Computed values

Q: What does r2SCAN give for the (010) surface of HgUO4 (Cmmm)?
A: The surface IP is 7.49 eV.

Task: estimate the HSE06 result for the (1 1 0) surface of trirutile nickel tantalate (terminated by 2 O, with O beneath, from the bulk band edges).
Answer: surface IP 8.74 eV

Q: What does HSE06 give for the (101̄0) surface of trigonal Ag₂InGaO₄ (P3̄m1) (AgO₂-terminated, with InGa beneath, from the bulk band edges)?
A: The surface IP is 6.42 eV.

Task: estimate the HSE06 result for the (1 1 0) surface of tetragonal HfTi₂Pt₄Sb₄ (I4̄2m) (Pt-terminated, with Ti₂Sb₂ beneath, from the bulk band edges).
Answer: surface IP 4.84 eV

Task: estimate the r²SCAN+rVV10 result for the (1 0 1) surface of tetragonal CsAuI₃ perovskite (I4/mmm) (terminated by half a layer of Cs, with I beneath, from the bulk band edges).
Answer: surface IP 5.46 eV

Task: estimate the r2SCAN result for the (0 1 0) surface of forsterite (magnesium orthosilicate) (Pnma) (terminated by half a layer of Mg, with O beneath, from the bulk band edges).
Answer: surface IP 7.01 eV

Task: estimate the r²SCAN+U result for the (0 1 0) surface of monoclinic Sc₂CrF₈ (C2/m) (terminated by 2 F, with Sc₂CrF₄ beneath, from the bulk band edges).
Answer: surface IP 4.79 eV

Task: estimate the HSE06 result for the (0 1 0) surface of orthorhombic Au₂(SeO₃)₂(SeO₄) (Cmc2₁) (Au₂Se₂O₄-terminated, with Se beneath, from the bulk band edges).
Answer: surface IP 8.53 eV

Q: What does r2SCAN give for the (1 0 1) surface of tetragonal Cu₂MnI₄ (I4̄2m)?
A: The surface IP is 5.54 eV.

Q: What does r2SCAN give for the (0 1 2̄) surface of triclinic Gd₄Hf₃O₁₂ (P1̄) (terminated by 2 O, with O beneath, from the bulk band edges)?
A: The surface IP is 6.46 eV.

Task: estimate the HSE06 result for the (110) surface of C13H9MnNO5 (Imma) (ending in H (out of C2H3) over O, H, C (out of 3 C), 2 C (out of C2H3) and C, from the bulk band edges).
Answer: surface IP 6.05 eV

Task: estimate the r²SCAN+U result for the (110) surface of Ba4MnSn3O12 (Im-3m) (ending in half a plane of O over Ba2MnSnO2, from the bulk band edges).
Answer: surface IP 6.22 eV

Task: estimate the HSE06 result for the (11-1) surface of SrSiS3 (C2/m) (ending in S over S and SiS, from the bulk band edges).
Answer: surface IP 6.68 eV

Task: estimate the LDA result for the (0 1 0) surface of monoclinic HgZnSSe (Pm) (t_film = 14.1 Å).
Answer: surface IP 5.77 eV

Task: estimate the r2SCAN result for the (1 0 1) surface of orthorhombic La₂BiCuS₅ (Pnma) (LaS-terminated, with Bi beneath, from the bulk band edges).
Answer: surface IP 5.18 eV

Task: estimate the HSE06 result for the (1 0 1) surface of orthorhombic La₂AgBiS₅ (Pnma) (terminated by 2 S, with S beneath, from the bulk band edges).
Answer: surface IP 6.24 eV

Task: estimate the HSE06 result for the (1 0 2̄) surface of monoclinic CaN₂F₂ (C2/m) (NF-terminated, with Ca beneath, from the bulk band edges).
Answer: surface IP 9.71 eV

Task: estimate the HSE06 result for the (001) surface of PdSe2 (C2/c) (ending in Se over Pd, from the bulk band edges).
Answer: surface IP 5.77 eV

Q: What does HSE06 give for the (10-1) surface of TmP5 (P21/m) (ending in P over TmP2, from the bulk band edges) (remark: 4f levels left out)?
A: The surface IP is 5.35 eV.

Q: What does HSE06 give for the (1 0 0) surface of tetragonal ZnMnAl₄Se₈ (P4̄) (Se-terminated, with Se (out of 3 Se) and ZnAl₂ beneath, from the bulk band edges)?
A: The surface IP is 7.39 eV.

Q: What does HSE06 give for the (0 1 1̄) surface of triclinic FeNbF₆ (P1̄) (F-terminated, with 2 F beneath, from the bulk band edges)?
A: The surface IP is 6.25 eV.

Q: What does r2SCAN give for the (0 1 0) surface of monoclinic Ag₃SiF₇ (Cm) (Ag-terminated, with 2 F beneath, from the bulk band edges)?
A: The surface IP is 7.58 eV.

Q: What does r²SCAN+rVV10 give for the (1 1 0) surface of tetragonal KAgSe (P4/nmm) (terminated by half a layer of Ag, with KSe beneath, from the bulk band edges)?
A: The surface IP is 4.06 eV.

Task: estimate the HSE06 result for the (110) surface of TaSbO4 (Pnna) (ending in O over O, O, Ta and O, from the bulk band edges).
Answer: surface IP 7.52 eV